Simulation summary

As1 Cu1 Rb5 Sb1 (No. 160) was studied in DFT-PBEsol, where its lowest zone-centre optic mode frequency (negative when imaginary) equals 36.80 cm-1.

Within HSE06+D3(BJ), Hf1 S4 Se4 Ti2 Zr1 (No. 12) (at 1 GPa) is found to have a calculated E_g of 0.22 eV.

Within DFT (r2SCAN), B1 Nb10 Si6 (No. 162) is found to have a mean Bader charge on niobium atoms of 0.92 e, a mean Bader charge on silicon atoms of -1.28 e and a mean Bader charge on boron atoms of -1.52 e.

Within r2SCAN+U, Ba1 Mn1 Mo1 O6 (No. 149) is found to have a d_NN(Mn–O) of 1.90 Å, a d_NN(Mo–O) of 1.91 Å and a d_NN(Ba–O) of 2.69 Å.

Within DFT (r2SCAN), K1 Rh1 Te2 (No. 12) is found to have a cell volume per atom of 28.2 Å³ per atom.

Within hybrid DFT (HSE06), Ba3 Ge1 O5 (No. 130) is found to have a calculated E_g of 4.68 eV.

A Pb interstitial in altaite (PbTe) (in the growth regime where the defect forms most readily) was studied in r2SCAN+rVV10 with HSE06 band edges (remark: further charges may be stable), where its midgap formation energy equals 1.71 eV.

Cl6 In1 Se1 Tl1 (No. 82) was studied in DFT-PBEsol (remark: without LO-TO splitting), where its ω_max(Γ) equals 290 cm-1.

Au1 Ni1 Pt3 Sc1 (No. 160) was studied in DFT (LDA), where its D(E) averaged from about 0.4 eV below to about 0.4 eV above E_F equals 0.730 states/eV per atom.

In2 O5 W2 (No. 12) was studied in DFT (r2SCAN), where its calculated E_g equals 0.00 eV.

Within DFT (r2SCAN), Ba3 N4 W1 (No. 31) is found to have a density of states effective mass for electrons of 0.95 m_0, a conduction band effective density of states N_c at 300 K of 2.3e+19 per cm³, a CB1–CB2 separation of 0.20 eV, a hole effective mass m_h* of 1.5 m_0, a valence-band density-of-states effective mass of 1.5 m_0 and an effective density of states in the valence band at 300 K of 4.6e+19 per cm³.

Within DFT (r2SCAN), a-SiO2/largely crystalline HfO2 with a layer of (La,Mg)O_x, La:Mg = 50:50 (remark: a learned potential made the glass) is found to have a ΔVt of -0.512 V, a thickness added by the inserted layer of 2.192 Å and an energy per cation with respect to the bulk crystalline oxide of -0.258 eV.

BaAg2Al5 (Immm) was studied in DFT (r2SCAN) (remark: metallic, and in good metals electrons carry most of the heat), where its K/μ equals 1.60, its longitudinal elastic wave velocity (v_l) equals 5.16 km s⁻¹, its transverse elastic wave velocity v_t equals 3.01 km s⁻¹, its average elastic wave velocity v_m equals 3.34 km s⁻¹, its Debye temperature equals 363 K and its lower limit of lattice thermal conductivity equals 0.83 W m⁻¹ K⁻¹.

Within DFT (r2SCAN), Si1 Sn1 Sr1 (No. 12) is found to have an ε″ (interband, 3 eV) of 15 and an ε″ (interband, 5 eV) of 6.5.

Within PET-OMAD-S (machine-learned potential), HfZr3Sb2P2 (P3m1) (-0.5% biaxial strain in the (10-10) plane) is found to have a cell volume per atom of 20.4 Å³ per atom.

Co2Fe3Ti(PO4)6 (R3) was studied in r2SCAN+U, where its effective density of states in the valence band at 300 K equals 4.4e+20 per cm³, its energy separation to the next valence band of the same spin equals 0.01 eV and its energy distance to the opposite-spin VBM equals 0.08 eV.